Simulation summary

[GGA-PBE] PdBi₂ in I4/mmm, no. 139: unit cell volume = 152.9 Å³, number of formula units Z = 2
[HISS] Y₃Ni₄Pb₄ in Immm, no. 71: unit cell volume (22 atoms) = 448.7 Å³
[HISS] Ca₂LaLu in P4mm, no. 99: unit cell volume = 160.5 Å³, number of formula units Z = 1
[r²SCAN] InCoF6 in R-3: unit cell volume (hexagonal axes, Z = 3) = 309.6 Å³
[GGA-PBE] M-YTaO4 in C2/c: unit cell volume = 301.0 Å³, number of atoms in the cell = 24
[r²SCAN] Zr₅Ta₄C₅N₄ in R3̄m, no. 166: unit cell volume (hexagonal axes, Z = 3) = 634.0 Å³
[r²SCAN] Ba₂Y₂O₅ in C2/m, no. 12: unit cell volume = 312.7 Å³, number of atoms in the cell = 18
[HSE] ZnInGaZrN₄ in Pm, no. 6: unit cell volume (8 atoms) = 108.6 Å³